Task: estimate the r2SCAN+rVV10 result for TeBrCl (P21/c).
Answer: net moment per formula unit 0.00 μB

Q: What does r2SCAN+U give for VUCeO₆ (P-31c)?
A: The magnetic moment per formula unit is 3.00 μB.

Task: estimate the r²SCAN result for NaAu2Sn (Cmcm).
Answer: magnetic moment 0.00 μB/formula unit

Task: estimate the r²SCAN result for TlMgCa₂ (Fm-3m).
Answer: total magnetic moment 0.00 μB/formula unit